anatase titanium dioxide in I4_1/amd, substitutional N on the O site neighboring substitutional Mg on the Ti site by HSE06 (remark: Mg_Ti–N_O(+5) has rearranged away from the named sites; Mg_Ti–N_O(+5) may not be converged) -> E_bind (EF = Ev + Eg/2, energy cost of separating the pair) 1.87 eV